Calculations on AgMnTiS4 (Imma) with r2SCAN+rVV10 yield a total spin moment per formula unit of 0.00 μB. With HISS, we obtain for orthorhombic Mn2Ge (Fmmm, no. 69) (remark: other calculations of this phase find no net moment) a total spin moment per formula unit of 8.33 μB. Calculations on trigonal CaRh2O6 (P-31m, no. 162) with TM (remark: other calculations of this phase find no net moment) yield a total spin moment per formula unit of 3.98 μB. Calculations on orthorhombic Co3Ag (Pmmn, no. 59) with r2SCAN (remark: another spin order may be lower) yield a total spin moment per formula unit of 5.70 μB.